Calculated properties

ZrHfS4 (P-3m1, trigonal) by PBEsol on HSE06 bands with spin–orbit coupling => hole mobility at 300 K (in the basal plane) 10.12 cm²/(V s), hole mobility at 300 K (along c) 52.75 cm²/(V s), hole mobility at 300 K (in the strained plane, on average) 10.12 cm²/(V s), hole mobility at 300 K (normal to the strained plane) 52.75 cm²/(V s)
ZnTe (P6_422, hexagonal) by PBEsol on HSE06 bands with spin–orbit coupling => hole mobility at 300 K (in the basal plane) 56.70 cm²/(V s), hole mobility at 300 K (along c) 378.8 cm²/(V s), hole mobility at 300 K (along the stress) 56.70 cm²/(V s), hole mobility at 300 K (across the stress, on average) 217.7 cm²/(V s); vs measured: ZnTe (F-43m): hole mobility 0.01 m²/(V s) (300 K, p-type); ZnTe (zinc blende, F-43m): hole mobility 100 cm²/(V s) (approximate)